DFT results

AgSeO4 (P-1) was studied in DFT (r2SCAN), where its elastic stiffness C44 equals 35.8 GPa, its elastic stiffness C55 equals 18.6 GPa, its elastic stiffness C66 equals 14.7 GPa, its elastic stiffness C14 equals -17.1 GPa, its elastic stiffness C15 equals -5.0 GPa and its elastic stiffness C16 equals 8.7 GPa.

monoclinic Ba6Te3Se2S (C2/m, No. 12) was studied in r2SCAN+rVV10, where its elastic stiffness C11 equals 82.5 GPa, its elastic stiffness C12 equals 13.4 GPa, its elastic stiffness C13 equals 14.8 GPa, its elastic stiffness C22 equals 63.2 GPa, its elastic stiffness C23 equals 34.1 GPa and its elastic stiffness C33 equals 61.6 GPa.

monoclinic C16H12N2O5Zn (P2_1, No. 4) was studied in r2SCAN+rVV10, where its elastic stiffness C44 equals 1.1 GPa, its elastic stiffness C55 equals 17.2 GPa, its elastic stiffness C66 equals 3.5 GPa, its elastic stiffness C15 equals 4.1 GPa, its elastic stiffness C25 equals -3.1 GPa and its elastic stiffness C35 equals -2.4 GPa.

orthorhombic strontium zinc gallium silicide (SrZn2GaSi) (Imm2, No. 44) was studied in DFT (r2SCAN), where its elastic stiffness C44 equals 51.5 GPa, its elastic stiffness C55 equals 59.0 GPa and its elastic stiffness C66 equals 44.6 GPa.

Within DFT (r2SCAN), tetragonal intermetallic CrPt4CuGa2 (P4/mmm, No. 123) is found to have an elastic stiffness C11 of 262 GPa, an elastic stiffness C12 of 176 GPa, an elastic stiffness C13 of 174 GPa, an elastic stiffness C33 of 266 GPa, an elastic stiffness C44 of 82.2 GPa and an elastic stiffness C66 of 112 GPa.

Within DFT (r2SCAN), hexagonal intermetallic Zr5GaSn3 (P6_3/mcm, No. 193) is found to have an elastic stiffness C11 of 225 GPa, an elastic stiffness C12 of 74.1 GPa, an elastic stiffness C13 of 57.0 GPa, an elastic stiffness C33 of 212 GPa and an elastic stiffness C44 of 72.0 GPa.

cubic nickel zinc germanide (Ni7Zn6Ge2) (Fd-3m, No. 227) was studied in DFT (r2SCAN), where its elastic stiffness C11 equals 196 GPa, its elastic stiffness C12 equals 140 GPa and its elastic stiffness C44 equals 94.1 GPa.

orthorhombic Au2SrSiSe4 (I222, No. 23) was studied in r2SCAN+rVV10, where its elastic stiffness C11 equals 83.5 GPa, its elastic stiffness C12 equals 18.7 GPa, its elastic stiffness C13 equals 33.1 GPa, its elastic stiffness C22 equals 50.8 GPa, its elastic stiffness C23 equals 25.0 GPa and its elastic stiffness C33 equals 33.6 GPa.

monoclinic CoB2O4 (cobalt metaborate) (C2/c, No. 15) was studied in r2SCAN+U, where its elastic stiffness C46 equals -28.2 GPa.

hexagonal intermetallic Nd3MnBi5 (P6_3/mcm, No. 193) was studied in r2SCAN+rVV10, where its elastic stiffness C11 equals 91.1 GPa, its elastic stiffness C12 equals 52.5 GPa, its elastic stiffness C13 equals 36.1 GPa, its elastic stiffness C33 equals 104 GPa and its elastic stiffness C44 equals 12.7 GPa.

C16H20S2Si2 (P21/c) was studied in r2SCAN+rVV10, where its elastic stiffness C11 equals 26.2 GPa, its elastic stiffness C12 equals 9.9 GPa, its elastic stiffness C13 equals 7.8 GPa, its elastic stiffness C22 equals 13.5 GPa, its elastic stiffness C23 equals 5.1 GPa and its elastic stiffness C33 equals 14.5 GPa.

Within DFT (r2SCAN), tetragonal Ti2CO (I4_1/amd, No. 141) is found to have an elastic stiffness C11 of 552 GPa, an elastic stiffness C12 of 116 GPa, an elastic stiffness C13 of 110 GPa, an elastic stiffness C33 of 402 GPa, an elastic stiffness C44 of 147 GPa and an elastic stiffness C66 of 168 GPa.

Ba2Ca2BiSbO (I4mm) was studied in r2SCAN+rVV10 and r2SCAN, where its elastic stiffness C11 equals 83.9 GPa, its elastic stiffness C12 equals 34.3 GPa, its elastic stiffness C13 equals 20.8 GPa, its elastic stiffness C33 equals 77.0 GPa, its elastic stiffness C44 equals 20.6 GPa and its elastic stiffness C66 equals 54.7 GPa.

Within r2SCAN+rVV10, monoclinic Y6Te2Se (C2/m, No. 12) is found to have an elastic stiffness C46 of -8.8 GPa.

Within DFT (r2SCAN), orthorhombic ScY3CSb2 (Immm, No. 71) is found to have an elastic stiffness C44 of 23.3 GPa, an elastic stiffness C55 of 28.6 GPa and an elastic stiffness C66 of 59.7 GPa.

orthorhombic intermetallic TiNiBi (Pmma, No. 51) was studied in r2SCAN+rVV10 (remark: elastically unstable), where its elastic stiffness C11 equals 105 GPa, its elastic stiffness C12 equals 76.8 GPa, its elastic stiffness C13 equals 31.3 GPa, its elastic stiffness C22 equals 180 GPa, its elastic stiffness C23 equals 9.3 GPa and its elastic stiffness C33 equals 71.0 GPa.